Crystal	Symmetry	Method	Remark	Result
K3GaP2O8	#12	MACE-MPA-0 (machine-learned potential)	-	Hill-averaged shear modulus GH 35.82 GPa; aggregate Young's modulus Y (VRH) 90.99 GPa; Poisson's ratio from the Hill-averaged bulk and shear moduli 0.270; longitudinal sound velocity vl (polycrystalline) 5.913 km/s; S-wave velocity of the polycrystalline material 3.319 km/s; Debye characteristic temperature from elastic data 459.0 K
BaCu2TiTe3Se	#1	PET-OMat-S (machine-learned potential)	-	Hill-averaged shear modulus GH 12.25 GPa; aggregate Young's modulus Y (VRH) 31.97 GPa; Poisson's ratio from the Hill-averaged bulk and shear moduli 0.304; longitudinal sound velocity vl (polycrystalline) 2.891 km/s; S-wave velocity of the polycrystalline material 1.533 km/s; Debye characteristic temperature from elastic data 162.7 K
Ti4NiAg	#65	SevenNet-0 (machine-learned potential)	-	Hill-averaged shear modulus GH 15.35 GPa; aggregate Young's modulus Y (VRH) 44.21 GPa; Poisson's ratio from the Hill-averaged bulk and shear moduli 0.440; longitudinal sound velocity vl (polycrystalline) 4.832 km/s; S-wave velocity of the polycrystalline material 1.584 km/s; Debye characteristic temperature from elastic data 212.2 K
La2Cu7AgSi4	#8	PET-OMAD-S (machine-learned potential)	-	Hill-averaged shear modulus GH 52.16 GPa; aggregate Young's modulus Y (VRH) 135.6 GPa; maximum phonon frequency at Γ (simulation cell) 352.8 1/cm; ΔH_mix relative to LaAg4Si2 (Cmmm) and LaCu4Si2 (Cmmm) 1.984 meV atom⁻¹; Poisson's ratio from the Hill-averaged bulk and shear moduli 0.299; longitudinal sound velocity vl (polycrystalline) 5.021 km/s
MgIn2HfO6	#148	PBEsol	doubtful: the cells may differ in a second way, such as a distortion that only some of them made, so their differences needn't come from the stated change	Hill-averaged shear modulus GH 73.30 GPa; aggregate Young's modulus Y (VRH) 186.6 GPa; elastic stiffness coefficient c11 259.7 GPa; elastic stiffness coefficient c12 109.3 GPa; elastic stiffness coefficient c13 74.75 GPa; elastic stiffness coefficient c33 209.8 GPa
MgLa2SiO6	#148	PBEsol	doubtful: two programs disagree under PBEsol	Hill-averaged shear modulus GH 68.39 GPa; aggregate Young's modulus Y (VRH) 181.7 GPa; elastic stiffness coefficient c11 263.1 GPa; elastic stiffness coefficient c12 154.0 GPa; Poisson's ratio from the Hill-averaged bulk and shear moduli 0.328; longitudinal sound velocity vl (polycrystalline) 6.429 km/s
Mn3FeAl4	#123	PBEsol	doubtful	Hill-averaged shear modulus GH 86.77 GPa; aggregate Young's modulus Y (VRH) 220.7 GPa; elastic stiffness coefficient c33 176.8 GPa; Poisson's ratio from the Hill-averaged bulk and shear moduli 0.272; longitudinal sound velocity vl (polycrystalline) 7.043 km/s; S-wave velocity of the polycrystalline material 3.942 km/s
CaCoRuGe2	#5	SevenNet-0 (machine-learned potential)	-	Hill-averaged shear modulus GH 30.81 GPa; aggregate Young's modulus Y (VRH) 83.28 GPa; maximum phonon frequency at Γ (simulation cell) 261.8 1/cm; total energy with respect to the I-4m2-ordered phase 3.111 meV atom⁻¹; Poisson's ratio from the Hill-averaged bulk and shear moduli 0.352; longitudinal sound velocity vl (polycrystalline) 4.546 km/s